DFT results

tetragonal Zn₂MgSc₃ (space group #123) by r2SCAN => rigidity modulus 38.4 GPa, Young's modulus of elasticity 96.5 GPa, Poisson's ratio 0.26, density 4.00 g/cm^3, B 65.7 GPa, universal anisotropy 2.8
tetragonal Zn₂STe (space group #122) by r2SCAN => atomic volume 23.7 Å³ per atom
Rh₀.₂₆₇Al₀.₇₃₃P (space group #216), randomly mixed alloy by r2SCAN => energy of mixing 137.3 meV/atom, interaction parameter Ω 1.404 eV per shared site, density 3.28 g/cm^3, excess volume relative to Vegard's law 0.1 %
ScTaS4 (space group P2/m) by r2SCAN with spin–orbit coupling => hole-band spin splitting 0.00 meV, coefficient α of the SOC-induced valence-band spin splitting 0.00 eV Å, magnitude of the conduction-band spin splitting 0.00 meV, spin-splitting parameter α of the conduction band 0.00 eV Å
orthorhombic AlGa₂Er₆ (space group #62) by r2SCAN+rVV10 => formation energy from the elements -0.47 eV atom⁻¹
hexagonal CuDyGe (space group #186) by rev-vdW-DF2 => formation energy from the elements -0.72 eV atom⁻¹
Li3PdNp2S6 (space group C2/m) by HSE06 => theoretical direct band gap 1.45 eV
cubic Rh₃S₄ (space group #227) by r2SCAN => imaginary part of the interband dielectric function at 0.5 eV 71, imaginary part of the interband dielectric function at 0.75 eV 22, imaginary part of the interband dielectric function at 1 eV 7.4, imaginary part of the interband dielectric function at 1.25 eV 4.9, imaginary part of the interband dielectric function at 1.5 eV 6.1, imaginary part of the interband dielectric function at 2 eV 15